monoclinic cesium hydrogen selenate (CsHSeO4) [P21/c], n-type conduction by HSE06+SOC => absolute Seebeck coefficient S(T = 900 K) at doping level N = 1e+18 cm⁻³ -560 uV/K, absolute Seebeck coefficient S(T = 900 K) at doping level N = 1e+19 cm⁻³ -363 uV/K, absolute Seebeck coefficient S(T = 900 K) at doping level N = 1e+20 cm⁻³ -177 uV/K